{"compound": "rhombohedral nickel beryllium silicide (Ni5Be3Si4)", "space_group": "R-3m, #166", "method": "DFT-r2SCAN", "net magnetic moment per f.u. [μB]": 0.00}